Calculations on ordered Ge0.75Sn0.25 (P-4m2) with SevenNet-0 (machine-learned potential) yield a unit cell volume (8 atoms) of 214.8 Å³.
Calculations on PaRhP (P63/mmc) with DFT-r2SCAN yield a unit cell volume of 109.7 Å³ and a number of atoms in the cell of 6.